DFT results

formula; space group; case; method; remark; result
Cu2BaP2S6; P-1, no. 2; holes; r²SCAN+SOC; -; "S (300 K, doping 1e+18 cm⁻³) 657 μV/K; S (300 K, doping 1e+19 cm⁻³) 460 μV/K; S (300 K, doping 1e+20 cm⁻³) 272 μV/K; S (300 K, doping 1e+21 cm⁻³) 105 μV/K"
ScTiRuFe; F-43m; -; r²SCAN; doubtful; lowest zone-center optical phonon frequency (negative if imaginary) 180.9 cm^-1
ScInPbBr6; P312; -; HSE06; -; calculated electronic band gap 3.34 eV
Mn4WTi5; P4/mmm, no. 123; -; r²SCAN; -; theoretical density 7.06 g/cm^3